First-principles data

Crystal, Space group, Functional, Result
AgTeSe3, "C2/m, No. 12", r²SCAN+rVV10, stiffness matrix element C46 5.3 GPa
ZrCuSn, "P63mc, No. 186", r²SCAN, stiffness matrix element C11 212 GPa; stiffness matrix element C12 80.7 GPa; stiffness matrix element C13 69.5 GPa; stiffness matrix element C33 157 GPa; stiffness matrix element C44 76.6 GPa
CrCl3·6H2O, "C2/c, No. 15", r²SCAN+U+rVV10, stiffness matrix element C46 -0.3 GPa
Zr2SeS2, "C2/m, No. 12", r²SCAN, stiffness matrix element C46 11.8 GPa
Tl2TeI6, P21/c, r²SCAN+rVV10, stiffness matrix element C46 1.3 GPa
Rb4Ge3B6O17, "Cc, No. 9", r²SCAN, stiffness matrix element C44 20.8 GPa; stiffness matrix element C55 19.0 GPa; stiffness matrix element C66 34.5 GPa; stiffness matrix element C15 -2.1 GPa; stiffness matrix element C25 3.5 GPa; stiffness matrix element C35 1.8 GPa
Sr2Zn4Ge3Bi, "P-4m2, No. 115", r²SCAN, stiffness matrix element C11 82.4 GPa; stiffness matrix element C12 56.9 GPa; stiffness matrix element C13 36.7 GPa; stiffness matrix element C33 108 GPa; stiffness matrix element C44 29.8 GPa; stiffness matrix element C66 27.1 GPa
CuC3N3H4Br, P-1, r²SCAN+rVV10, stiffness matrix element C11 51.7 GPa; stiffness matrix element C12 12.9 GPa; stiffness matrix element C13 42.8 GPa; stiffness matrix element C22 33.0 GPa; stiffness matrix element C23 17.8 GPa; stiffness matrix element C33 43.5 GPa
Sc2NiSi, P21/m, r²SCAN, stiffness matrix element C44 75.2 GPa; stiffness matrix element C55 45.0 GPa; stiffness matrix element C66 86.7 GPa; stiffness matrix element C15 8.4 GPa; stiffness matrix element C25 -0.4 GPa; stiffness matrix element C35 -5.7 GPa
Zr4InC2Bi, "P-6m2, No. 187", r²SCAN, stiffness matrix element C11 235 GPa; stiffness matrix element C12 81.1 GPa; stiffness matrix element C13 70.5 GPa; stiffness matrix element C33 225 GPa; stiffness matrix element C44 78.0 GPa
Suzuki-type Na6CdCl8, -, r²SCAN, stiffness matrix element C11 47.3 GPa; stiffness matrix element C12 10.8 GPa; stiffness matrix element C44 12.0 GPa
B2 HoHg, -, r²SCAN, stiffness matrix element C11 104 GPa; stiffness matrix element C12 63.9 GPa; stiffness matrix element C44 40.8 GPa
AgMgPdF6, "C2/c, No. 15", r²SCAN, stiffness matrix element C44 19.5 GPa; stiffness matrix element C55 15.0 GPa; stiffness matrix element C66 16.8 GPa; stiffness matrix element C15 -3.6 GPa; stiffness matrix element C25 8.7 GPa; stiffness matrix element C35 0.8 GPa
Sr2PdZnGa2, "Ibam, No. 72", r²SCAN, stiffness matrix element C11 67.4 GPa; stiffness matrix element C12 31.4 GPa; stiffness matrix element C13 25.8 GPa; stiffness matrix element C22 53.5 GPa; stiffness matrix element C23 29.9 GPa; stiffness matrix element C33 72.8 GPa
Y8PtIn2, "C2/m, No. 12", r²SCAN, stiffness matrix element C46 7.1 GPa
Ca2V2O7, "P-1, No. 2", r²SCAN, stiffness matrix element C11 183 GPa; stiffness matrix element C12 44.3 GPa; stiffness matrix element C13 60.4 GPa; stiffness matrix element C22 152 GPa; stiffness matrix element C23 32.1 GPa; stiffness matrix element C33 139 GPa
Pd2Pt4Au, "C2/m, No. 12", r²SCAN, stiffness matrix element C44 62.0 GPa; stiffness matrix element C55 43.4 GPa; stiffness matrix element C66 74.8 GPa; stiffness matrix element C15 -15.4 GPa; stiffness matrix element C25 5.8 GPa; stiffness matrix element C35 11.8 GPa
Ca2ZnIn3, "Cm, No. 8", r²SCAN, stiffness matrix element C46 7.8 GPa
Dy2V2O7, Fd-3m, r²SCAN+U, stiffness matrix element C11 374 GPa; stiffness matrix element C12 137 GPa; stiffness matrix element C44 88.8 GPa
La2MgCu, "P4/mmm, No. 123", r²SCAN, stiffness matrix element C11 57.6 GPa; stiffness matrix element C12 40.3 GPa; stiffness matrix element C13 34.2 GPa; stiffness matrix element C33 46.8 GPa; stiffness matrix element C44 26.3 GPa; stiffness matrix element C66 22.0 GPa
CoRh2TiO6, "R3, No. 146", r²SCAN+U, stiffness matrix element C15 1.5 GPa
CuZn(SO4)2, "C2/m, No. 12", r²SCAN, stiffness matrix element C46 53.8 GPa
Zr3Ni2IrAl3, P-62m, r²SCAN, stiffness matrix element C11 232 GPa; stiffness matrix element C12 87.2 GPa; stiffness matrix element C13 143 GPa; stiffness matrix element C33 177 GPa; stiffness matrix element C44 84.3 GPa
YCoRuSi2, "I-4m2, No. 119", r²SCAN, stiffness matrix element C11 291 GPa; stiffness matrix element C12 115 GPa; stiffness matrix element C13 93.6 GPa; stiffness matrix element C33 251 GPa; stiffness matrix element C44 100 GPa; stiffness matrix element C66 128 GPa